Simulation summary

SnPb3S3Se (space group No. 160) by HLE17 (remark: doubtful) → mh* (harmonic average over directions) 0.196 m₀
CsLiCdTe2 (space group I-4m2), (100) surface, 6.9 Å film by PET-OMat-S (machine-learned potential) → surface energy per unit area 0.3 J/m²